Within r2SCAN+U, TlUV2O8 (P-3m1) is found to have a principal component of the electric field gradient at the thallium site of -8.06 ×10²¹ V/m², a quadrupole asymmetry parameter for thallium of 0.00, a principal component of the electric field gradient at the vanadium site of -2.93 ×10²¹ V/m², a quadrupole asymmetry parameter for vanadium of 0.00, an abs(C_Q) for V of 3.68 MHz and a position of the highest-frequency peak in the vanadium NQR spectrum of 0.789 MHz.
Sc3CoRh2 (P-3m1) was studied in r²SCAN, where its principal component of the electric field gradient at the cobalt site equals -0.59 ×10²¹ V/m², its quadrupole asymmetry parameter for cobalt equals 0.16, its abs(C_Q) for Co equals 5.99 MHz and its position of the highest-frequency peak in the cobalt NQR spectrum equals 1.28 MHz.
Within r²SCAN, Zn2Ti3O8 (P63mc) is found to have a principal component of the electric field gradient at the titanium site of 4.12 ×10²¹ V/m², a quadrupole asymmetry parameter for titanium of 0.23, an abs(C_Q) for Ti of 24.6 MHz and a position of the highest-frequency peak in the titanium NQR spectrum of 5.25 MHz.
Within r²SCAN, Mg8Rh4B (Fd-3m) is found to have a principal component of the electric field gradient at the rhodium site of -2.45 ×10²¹ V/m², a quadrupole asymmetry parameter for rhodium of 0.00 and a principal component of the electric field gradient at the boron site of 0.00 ×10²¹ V/m².
Ta2Co2Au (P4/mbm) was studied in r²SCAN, where its principal component of the electric field gradient at the tantalum site equals 19.1 ×10²¹ V/m², its abs(C_Q) for Ta equals 1465 MHz, its position of the highest-frequency peak in the tantalum NQR spectrum equals 307 MHz, its principal component of the electric field gradient at the cobalt site equals 6.10 ×10²¹ V/m² and its quadrupole asymmetry parameter for cobalt equals 0.33.
Cs2OSeCl4 (Cmcm) was studied in r2SCAN+rVV10, where its principal component of the electric field gradient at the oxygen site equals 12.8 ×10²¹ V/m², its quadrupole asymmetry parameter for oxygen equals 0.02, its abs(C_Q) for O equals 7.91 MHz, its position of the highest-frequency peak in the oxygen NQR spectrum equals 2.37 MHz, its principal component of the electric field gradient at the selenium site equals -32.8 ×10²¹ V/m² and its quadrupole asymmetry parameter for selenium equals 0.02.
Within r²SCAN, Eu (Cmme) is found to have a principal component of the electric field gradient at the europium site of 1.28 ×10²¹ V/m², a quadrupole asymmetry parameter for europium of 0.16, an abs(C_Q) for Eu of 27.9 MHz and a position of the highest-frequency peak in the europium NQR spectrum of 8.32 MHz.
CuTeBr (P21/c) was studied in r2SCAN+rVV10, where its principal component of the electric field gradient at the bromine site equals 24.5 ×10²¹ V/m², its quadrupole asymmetry parameter for bromine equals 0.30, its abs(C_Q) for Br equals 183 MHz and its position of the highest-frequency peak in the bromine NQR spectrum equals 92.7 MHz.
Within r²SCAN, Zr6CoGa2 (P-62m) is found to have a principal component of the electric field gradient at the cobalt site of 9.27 ×10²¹ V/m², a quadrupole asymmetry parameter for cobalt of 0.00, an abs(C_Q) for Co of 94.1 MHz, a position of the highest-frequency peak in the cobalt NQR spectrum of 20.2 MHz, a principal component of the electric field gradient at the gallium site of 9.22 ×10²¹ V/m² and a quadrupole asymmetry parameter for gallium of 0.00.
Within r2SCAN+U, Cs2RbNpCl6 (P21/c) is found to have a principal component of the electric field gradient at the cesium site of -2.95 ×10²¹ V/m², a quadrupole asymmetry parameter for cesium of 0.26, an abs(C_Q) for Cs of 0.245 MHz, a position of the highest-frequency peak in the cesium NQR spectrum of 0.052 MHz, a principal component of the electric field gradient at the rubidium site of 0.75 ×10²¹ V/m² and a quadrupole asymmetry parameter for rubidium of 0.72.
Na3Ca2TaS6 (C2/m) was studied in r²SCAN, where its principal component of the electric field gradient at the calcium site equals 0.65 ×10²¹ V/m², its quadrupole asymmetry parameter for calcium equals 0.19, its abs(C_Q) for Ca equals 0.640 MHz, its position of the highest-frequency peak in the calcium NQR spectrum equals 0.137 MHz, its principal component of the electric field gradient at the tantalum site equals -4.91 ×10²¹ V/m² and its quadrupole asymmetry parameter for tantalum equals 0.39.
MgPd3Ag2 (Cmmm) was studied in r²SCAN, where its principal component of the electric field gradient at the magnesium site equals 0.17 ×10²¹ V/m², its quadrupole asymmetry parameter for magnesium equals 0.05, its abs(C_Q) for Mg equals 0.825 MHz and its position of the highest-frequency peak in the magnesium NQR spectrum equals 0.247 MHz.
Tl2BaTa2O7 (I4/mmm) was studied in r²SCAN, where its principal component of the electric field gradient at the tantalum site equals -10.2 ×10²¹ V/m², its quadrupole asymmetry parameter for tantalum equals 0.00, its abs(C_Q) for Ta equals 781 MHz and its position of the highest-frequency peak in the tantalum NQR spectrum equals 167 MHz.
Within r²SCAN, La6Zn2Ga (Fmmm) is found to have a principal component of the electric field gradient at the zinc site of -1.86 ×10²¹ V/m², a quadrupole asymmetry parameter for zinc of 0.05, an abs(C_Q) for Zn of 5.49 MHz, a position of the highest-frequency peak in the zinc NQR spectrum of 1.65 MHz, a principal component of the electric field gradient at the gallium site of -0.60 ×10²¹ V/m² and a quadrupole asymmetry parameter for gallium of 0.10.
Within r²SCAN, AlVO4 (C2221) is found to have a principal component of the electric field gradient at the aluminum site of 0.013 ×10²¹ V/m², a quadrupole asymmetry parameter for aluminum of 0.40, an abs(C_Q) for Al of 0.047 MHz, a position of the highest-frequency peak in the aluminum NQR spectrum of 0.014 MHz, a principal component of the electric field gradient at the vanadium site of 0.109 ×10²¹ V/m² and a quadrupole asymmetry parameter for vanadium of 0.62.
SrMoCoP2 (I-4m2) was studied in r²SCAN, where its principal component of the electric field gradient at the phosphorus site equals 3.38 ×10²¹ V/m² and its quadrupole asymmetry parameter for phosphorus equals 0.59.
NiRh2S2 (Ibam) was studied in r²SCAN, where its principal component of the electric field gradient at the sulfur site equals -3.38 ×10²¹ V/m², its quadrupole asymmetry parameter for sulfur equals 0.10, its abs(C_Q) for S equals 5.66 MHz and its position of the highest-frequency peak in the sulfur NQR spectrum equals 2.84 MHz.
Within r2SCAN+rVV10, LaAg2Br5 (C2/c) is found to have a principal component of the electric field gradient at the silver site of -3.00 ×10²¹ V/m², a quadrupole asymmetry parameter for silver of 0.44, a principal component of the electric field gradient at the lanthanum site of -5.57 ×10²¹ V/m², a quadrupole asymmetry parameter for lanthanum of 0.85, an abs(C_Q) for La of 27.7 MHz and a position of the highest-frequency peak in the lanthanum NQR spectrum of 5.49 MHz.
AcWO4 (C2/c) was studied in r2SCAN+U, where its principal component of the electric field gradient at the actinium site equals 27.9 ×10²¹ V/m², its quadrupole asymmetry parameter for actinium equals 0.88, its principal component of the electric field gradient at the tungsten site equals 9.72 ×10²¹ V/m² and its quadrupole asymmetry parameter for tungsten equals 0.65.
Ru4Al3Si (P4/mmm) was studied in r²SCAN, where its principal component of the electric field gradient at the silicon site equals -0.64 ×10²¹ V/m² and its quadrupole asymmetry parameter for silicon equals 0.00.
Within r²SCAN, TaPtSi (Pnma) is found to have a principal component of the electric field gradient at the tantalum site of -5.71 ×10²¹ V/m², a quadrupole asymmetry parameter for tantalum of 0.92, an abs(C_Q) for Ta of 438 MHz, a position of the highest-frequency peak in the tantalum NQR spectrum of 85.2 MHz and a quadrupole asymmetry parameter for silicon of 0.23.
Sm3TlC (Pm-3m) was studied in r²SCAN, where its principal component of the electric field gradient at the thallium site equals 0.00 ×10²¹ V/m² and its principal component of the electric field gradient at the carbon site equals 0.00 ×10²¹ V/m².
Within r²SCAN, BaAu2Ga3 (C2/m) is found to have a principal component of the electric field gradient at the barium site of 3.37 ×10²¹ V/m², a quadrupole asymmetry parameter for barium of 0.02, an abs(C_Q) for Ba of 19.2 MHz and a position of the highest-frequency peak in the barium NQR spectrum of 9.62 MHz.
RhGeRuO6 (P42nm) was studied in r²SCAN, where its principal component of the electric field gradient at the ruthenium site equals 18.3 ×10²¹ V/m², its quadrupole asymmetry parameter for ruthenium equals 0.22, its abs(C_Q) for Ru equals 204 MHz and its position of the highest-frequency peak in the ruthenium NQR spectrum equals 60.7 MHz.